First-principles data

Crystal; Space group; Case; Theory; Remark; Result
Ag₂BeGeS₄; I4̄; -; HSE06; -; calculated electronic band gap 2.66 eV
Pm-3m ScPt(110) on R-3m Sb2Te2Se(0001); -; -; r2SCAN+rVV10; this method failed a lab check: work of separation; W_sep 1.00 J/m²
orthorhombic iron disilicide; -; -; r2SCAN with HSE06 band edges; -; "p-type Fermi-level pinning energy relative to the valence band maximum -0.08 eV; n-type pinning energy below the conduction band minimum 0.17 eV"
Mg5ZnIn2; I4/mmm; -; r2SCAN; -; bulk modulus B 46 GPa
Sc₂VRu₅B₂; P4/mbm; -; r2SCAN; -; "V quadrupolar coupling magnitude 2.18 MHz; highest pure quadrupole resonance frequency of vanadium 0.468 MHz; principal EFG component Vzz at the B site 0.05 ×10²¹ V/m²; B quadrupolar asymmetry parameter ηQ 0.56; B quadrupolar coupling magnitude 0.051 MHz; highest pure quadrupole resonance frequency of boron 0.027 MHz"
KSrMoCl6; P-31c; -; r2SCAN+U+rVV10; -; "mean atoms-in-molecules (AIM) charge on K 0.87 e; mean atoms-in-molecules (AIM) charge on Sr 1.64 e; mean atoms-in-molecules (AIM) charge on Mo 1.76 e; mean atoms-in-molecules (AIM) charge on Cl -0.71 e"
InGa₂Al₃Sb₆; P3m1; -; PET-OMat-S (machine-learned potential); -; "Hill-averaged shear modulus GH 24.59 GPa; VRH Young's modulus 61.95 GPa; elastic stiffness coefficient c11 77.18 GPa; elastic stiffness coefficient c12 28.98 GPa; elastic stiffness coefficient c13 20.54 GPa; elastic stiffness coefficient c33 92.65 GPa"
Mg₆ZnGa₂; C2/m; -; r2SCAN; -; D(EF) 0.35 per eV per atom
LaRh₃Sb₂; C2/m; -; r2SCAN; -; DOS at EF with SOC 0.32 per eV per atom
CsAgAu₂Se₂; C2/m; -; HSE06; -; calculated electronic band gap 2.16 eV
Sb₃SCl₇; Cm; -; r2SCAN+rVV10; -; calculated smallest direct gap including spin–orbit coupling (SOC) 2.81 eV
Ag₂MgSnTe₄; I4̄2m; holes in the valence band; HSE06 + spin-orbit coupling; -; "S at carrier concentration 1e+18 cm⁻³ and T = 300 K 410 μV/K; S at carrier concentration 1e+19 cm⁻³ and T = 300 K 236 μV/K; S at carrier concentration 1e+20 cm⁻³ and T = 300 K 106 μV/K; S at carrier concentration 1e+21 cm⁻³ and T = 300 K 34 μV/K"